Simulation summary

| Formula | Space group | Method | Result |
|---|---|---|---|
| tetragonal SrPbSn2O6 | No. 123 | optB88-vdW | conventional cell volume 142.2 Å³; number of atoms in the cell 10 |
| rhombohedral Lu3SeSF5 | No. 160 | r²SCAN+rVV10 | cell volume V (hexagonal axes, Z = 3) 424.5 Å³ |
| orthorhombic TaNb2Mn | No. 71 | PBEsol | volume of the conventional unit cell (8 atoms) 125.8 Å³ |
| monoclinic Ti3S2Se2Te2 | No. 12 | LDA | conventional cell volume (Z = 2) 390.5 Å³ |
| trigonal Al4AsSb3 | No. 156 | r2SCAN | unit-cell volume 222.1 Å³; number of formula units Z 1 |
| MgZn4O5 | Imm2 | r²SCAN+D3(BJ)-ATM | volume of the unit cell (20 atoms) 234.3 Å³ |
| tetragonal V2In | No. 139 | PBEsol | unit cell volume (6 atoms) 93.24 Å³; volume per atom 15.54 Å³ |
| orthorhombic Rb2Te2 | No. 55 | HSEsol | unit cell volume (Z = 2) 306.5 Å³ |
| cubic LiAg2P | No. 225 | SevenNet-l3i5 (machine-learned potential) | cell volume 258.7 Å³; number of formula units Z 4; volume per atom 16.17 Å³ |
| rhombohedral Pt3Cu5 | No. 166 | PET-OMAD-S (machine-learned potential) | unit cell volume (hexagonal axes, Z = 3) 310.6 Å³; volume per atom 12.94 Å³ |
| cubic Sc3SiC | No. 221 | LDA | cell volume 82.22 Å³; number of formula units Z 1 |
| Ga2AlN3 | Cm | MACE-MPA-0 (machine-learned potential) | cell volume V (Z = 4) 272.7 Å³; volume per atom 11.36 Å³ |
| orthorhombic RbH2PO4 | No. 43 | MACE-MPA-0 (machine-learned potential) | volume of the conventional unit cell (64 atoms) 888.1 Å³ |
| orthorhombic Ti2GeSi3 | No. 21 | PBE | unit cell volume 352.5 Å³; number of formula units Z 4; volume per atom 14.69 Å³ |
| monoclinic Ag2Sn2SiGeSe8 | No. 5 | r2SCAN | cell volume (28 atoms) 825.9 Å³ |
| GaAs | - | GFN1-xTB (tight binding) | unit cell volume 192.7 Å³; number of formula units Z 4; volume per atom 24.09 Å³ |
| monoclinic Ba2BiPbO6 | No. 12 | MACE-MPA-0 (machine-learned potential) | unit cell volume 336.5 Å³; number of formula units Z 2 |
| tetragonal BaSrHf2O6 | No. 123 | SevenNet-l3i5 (machine-learned potential) | volume of the conventional unit cell 145.2 Å³; number of formula units Z 1 |
| Ag2PbSe3 | Cmc21 | r²SCAN+rVV10 | conventional cell volume 681.4 Å³; number of formula units Z 4 |
| trigonal Pb2InSe2I | No. 156 | r²SCAN+rVV10 | unit cell volume (6 atoms) 193.8 Å³ |
| orthorhombic CuVO3 | No. 63 | r2SCAN | conventional cell volume (Z = 4) 277.0 Å³ |
| half-Heusler TiNiSn | - | PET-OMat-S+D3(BJ) (machine-learned potential) | cell volume V (Z = 4) 202.4 Å³ |
| rhombohedral In5PAs4 | No. 160 | GFN1-xTB (tight binding) | unit-cell volume (hexagonal axes) 832.7 Å³; number of formula units Z 3; volume per atom 27.76 Å³ |
| rhombohedral FrKI2 | No. 166 | PBEsol | conventional cell volume (hexagonal axes, 12 atoms) 604.8 Å³ |
| CaIn2SiO6 | Cc | PET-OMAD-S (machine-learned potential) | conventional cell volume 519.5 Å³; number of formula units Z 4 |
| hexagonal Zr3O | No. 182 | SevenNet-0 (machine-learned potential) | volume of the unit cell (8 atoms) 146.1 Å³ |
| tetragonal BaCu2Au9 | No. 141 | r2SCAN | volume of the unit cell (Z = 4) 907.7 Å³; volume per atom 18.91 Å³ |
| orthorhombic Tb3Au5Zn6 | No. 71 | r2SCAN | volume of the unit cell (Z = 2) 522.2 Å³ |
| monoclinic Fr2Li3IBr4 | No. 8 | r2SCAN | volume of the unit cell (20 atoms) 680.5 Å³ |
| MoS2 | P63mc | rev-vdW-DF2 | cell volume V 104.6 Å³; number of atoms in the cell 6 |
| orthorhombic Ba3MgGe2 | No. 72 | r2SCAN | unit cell volume 844.8 Å³; number of formula units Z 4 |
| trigonal CaMg5As4 | No. 164 | HSE06 | unit cell volume 221.8 Å³; number of atoms in the cell 10; volume per atom 22.18 Å³ |